{"compound": "MgCdCu4O6", "space_group": "Cm", "method": "DFT (PBE)", "remark": "doubtful; another spin order may be lower", "net magnetic moment [μB per formula unit]": 1.83}
{"compound": "Cu7O3", "space_group": "#10", "method": "DFT (r2SCAN)", "net magnetic moment [μB per formula unit]": 0.00}
{"compound": "Hf2Mn3Fe", "space_group": "R-3m", "method": "optPBE-vdW", "remark": "other calculations of this phase find no net moment", "net magnetic moment [μB per formula unit]": 3.16}
{"compound": "In2BaTe4", "space_group": "#82", "method": "r²SCAN+rVV10", "net magnetic moment [μB per formula unit]": 0.00}
{"compound": "SnAlLiSe4", "space_group": "#82", "method": "DFT (r2SCAN)", "net magnetic moment [μB per formula unit]": 0.00}
{"compound": "In2Ni9La", "space_group": "#127", "method": "hybrid DFT (HSE06)", "remark": "other calculations of this phase find no net moment", "net magnetic moment [μB per formula unit]": 6.18}
{"compound": "AlLaLi2Se4", "space_group": "#121", "method": "DFT (r2SCAN)", "net magnetic moment [μB per formula unit]": 0.00}
{"compound": "lanthanum dialuminide", "space_group": "#131", "method": "DFT (r2SCAN)", "net magnetic moment [μB per formula unit]": 0.00}